Computed values

- C9H9N3O6RbS2V [P-1]: r2SCAN+rVV10 second-order elastic constant C44 9.1 GPa, second-order elastic constant C55 4.6 GPa, second-order elastic constant C66 5.3 GPa, second-order elastic constant C14 0.3 GPa, second-order elastic constant C15 0.3 GPa, second-order elastic constant C16 -0.1 GPa
- CuMg₃₀FeO₃₂ [#123]: r2SCAN+U second-order elastic constant C11 286 GPa, second-order elastic constant C12 119 GPa, second-order elastic constant C13 99.1 GPa, second-order elastic constant C33 299 GPa, second-order elastic constant C44 149 GPa, second-order elastic constant C66 149 GPa
- GaSe₂ [#2]: r2SCAN+rVV10 second-order elastic constant C45 -6.7 GPa, second-order elastic constant C46 -1.5 GPa, second-order elastic constant C56 -0.7 GPa
- ZrNb₃C₄ [#65]: r²SCAN second-order elastic constant C44 180 GPa, second-order elastic constant C55 251 GPa, second-order elastic constant C66 181 GPa
- copper diselenite [#15]: r2SCAN+rVV10 second-order elastic constant C44 20.4 GPa, second-order elastic constant C55 21.8 GPa, second-order elastic constant C66 23.8 GPa, second-order elastic constant C15 2.1 GPa, second-order elastic constant C25 -15.6 GPa, second-order elastic constant C35 -4.0 GPa
- La₃Pt₂Si₄ [#12]: r²SCAN second-order elastic constant C46 0.4 GPa
- Mg4Ni5Sn6 [R3m]: r²SCAN second-order elastic constant C11 145 GPa, second-order elastic constant C12 59.4 GPa, second-order elastic constant C13 62.2 GPa, second-order elastic constant C33 141 GPa, second-order elastic constant C44 46.0 GPa, second-order elastic constant C14 3.7 GPa
- SrIrF₆ [#2]: r²SCAN second-order elastic constant C44 33.9 GPa, second-order elastic constant C55 28.8 GPa, second-order elastic constant C66 31.3 GPa, second-order elastic constant C14 4.9 GPa, second-order elastic constant C15 3.7 GPa, second-order elastic constant C16 4.0 GPa